First-principles data

- amorphous Hf0.6Y0.22Al0.18O1.309N0.327: r²SCAN+rVV10 (remark: a learned potential made the glass) density 7.68 g/cm³
- CuTaVO6 [P2_1/c]: r2SCAN density 6.71 g/cm³, energy above competing phases 44 meV/atom, cohesive energy 6.06 eV/atom
- ScFeGe [P-62m]: r2SCAN density 5.87 g/cm³, energy above competing phases 23 meV/atom, cohesive energy 4.76 eV/atom, states at Fermi level 0.24 per eV per atom
- Bi2GeS4 [R-3m]: rev-vdW-DF2 density 6.02 g/cm³, energy above competing phases 33 meV/atom